BaAu₂GeTe₄(010) surface in I222, 2 Te termination above BaAu₂Ge / r2SCAN+rVV10 / mean in-plane tensile surface stress: 0.6 N/m
ThReB₄(010) surface in Cmmm, Th termination above 2 B / r2SCAN meta-GGA / mean in-plane tensile surface stress: 5.3 N/m
CaRh₂Sn₂(101) surface in P4/nmm, a half layer of Ca termination above RhSn / r2SCAN meta-GGA / mean in-plane tensile surface stress: 1.5 N/m
copper iron tin sulfide(110) surface in P4̄2m, a half layer of Cu termination above S / r2SCAN meta-GGA / mean in-plane tensile surface stress: 0.4 N/m
bcc elemental sodium(100) surface, Na termination above Na / r2SCAN meta-GGA / mean in-plane tensile surface stress: 0.3 N/m
Hf₄N(111) surface in Pm3̄m, a half layer of N termination above 4 Hf / r2SCAN meta-GGA / mean in-plane tensile surface stress: -1.1 N/m